rhombohedral Ba<sub>2</sub>PtCuZn<sub>6</sub> (#166) | LDA | unit cell volume (hexagonal axes, 30 atoms): 605.3 Å³ | volume per atom: 20.18 Å³
tetragonal Ag<sub>2</sub>CuSnS<sub>4</sub> (#82) | r2SCAN | unit cell volume (16 atoms): 354.7 Å³